1. Ga₅NAs₃Bi in R3m: DFT-PBEsol unit cell volume (hexagonal axes) 657.6 Å³, number of formula units Z 3
2. KBaSrLa3Ca6 in I4mm: DFT-r2SCAN unit cell volume (Z = 2) 1117 Å³
3. CsKSb₂O₄ in C2: DFT-PBEsol (remark: doubtful: it relaxed to a cell whose proportions differ from the given one's by over 8%) unit cell volume (16 atoms) 354.5 Å³
4. Au₂AsSe in R3̄m: PET-MAD-S 1.6 (machine-learned potential) unit cell volume (hexagonal axes) 240.1 Å³, number of formula units Z 3, volume per atom 20.01 Å³
5. C14 ZrAl2 in P63/mmc: r2SCAN+D3 unit cell volume (Z = 4) 207.7 Å³
6. DyYV2O8 in I-4m2: MACE-MPA-0 (machine-learned potential) unit cell volume (Z = 2) 334.2 Å³, volume per atom 13.93 Å³
7. rubidium titanium selenide (Rb₄TiSe₄) in P4̄3m: PET-OMAD-S (machine-learned potential) unit cell volume 318.3 Å³, number of atoms in the cell 9
8. tantalum vanadium nitride (Ta₂V₃N₅) in P6̄m2: PET-OMat-S (machine-learned potential) unit cell volume 96.05 Å³, number of formula units Z 1, volume per atom 9.605 Å³
9. CuYTe2 in P-4m2: PBE+D3(BJ) unit cell volume 101.7 Å³, number of atoms in the cell 4
10. Cd3Dy in Fm-3m: MACE-MPA-0 (machine-learned potential) (remark: not the ground state) unit cell volume (Z = 4) 369.3 Å³
11. intermetallic TiTa₂Fe₃ in P4/mmm: DFT-r2SCAN unit cell volume (Z = 1) 83.94 Å³
12. intermetallic Mn₂Mg₅Ga in Pbam: DFT-PBEsol unit cell volume (16 atoms) 284.4 Å³
13. silver calcium gallium telluride (AgCa₂GaTe₄) in I4̄2m: MACE-MPA-0 (machine-learned potential) unit cell volume (Z = 2) 618.2 Å³
14. BaZnP₂Se₆ in P2₁: DFT-PBEsol unit cell volume 556.4 Å³, number of formula units Z 2
15. zinc-blende CuCl in F4̄3m: revPBE unit cell volume (Z = 4) 167.1 Å³, volume per atom 20.89 Å³
16. cadmium mercury sulfide (CdHgS₂) in I4̄2d: DFT-r2SCAN unit cell volume 412.9 Å³, number of formula units Z 4, volume per atom 25.80 Å³
17. ZrBr3 in Fddd: r2SCAN+rVV10 unit cell volume (64 atoms) 1890 Å³, volume per atom 29.53 Å³
18. natisite-type Li₂VSiO₅: DFT-PBE unit cell volume 190.1 Å³, number of atoms in the cell 18, volume per atom 10.56 Å³
19. WPCl in P6̄m2: PBE+D3(BJ) unit cell volume (Z = 2) 101.6 Å³, volume per atom 16.93 Å³
20. BaLaFeSnO6 in Pc: DFT-PBEsol (remark: not the ground state) unit cell volume 261.7 Å³, number of formula units Z 2
21. Na₂Mg₂SbBi in P4mm: DFT-r2SCAN unit cell volume (6 atoms) 168.3 Å³, volume per atom 28.05 Å³
22. intermetallic TiNb₂Mo₅ in I4/mmm: DFT-PBEsol unit cell volume (Z = 2) 252.2 Å³, volume per atom 15.77 Å³
23. Ba3Al3SiGe2 in R32: SCAN unit cell volume (hexagonal axes, Z = 3) 760.7 Å³
24. intermetallic CoPd in Pm3̄m: MEAM (force field) unit cell volume 26.49 Å³, number of formula units Z 1
25. Ba3ScAlBi4 in Cm: DFT-PBEsol unit cell volume (18 atoms) 651.5 Å³, volume per atom 36.20 Å³
26. zirconium palladium arsenide (Zr₃Pd₄As₄) in I4̄2m: PET-MAD-S 1.6 (machine-learned potential) unit cell volume (22 atoms) 434.2 Å³, volume per atom 19.74 Å³
27. zinc tungsten molybdenum nitride (Zn₂WMoN₄) in P6̄m2: DFT-r2SCAN unit cell volume 78.84 Å³, number of formula units Z 1
28. Hf3Pd in P4/mmm: HSE12s unit cell volume 81.35 Å³, number of atoms in the cell 4
29. iron palladium selenide (FePd₂Se₂) in Ibam: DFT-PBEsol unit cell volume (20 atoms) 306.8 Å³
30. cesium copper phosphide (CsCu₂P) in I4₁/amd: MACE-MPA-0 (machine-learned potential) unit cell volume (Z = 4) 492.6 Å³
31. MgSiN₂ in R3m: MACE-MPA-0 (machine-learned potential) unit cell volume (hexagonal axes, Z = 3) 133.0 Å³
32. Ti₂MnPt₂CuIn₂ in P4̄m2: DFT-HSE06 (remark: doubtful) unit cell volume 131.1 Å³, number of formula units Z 1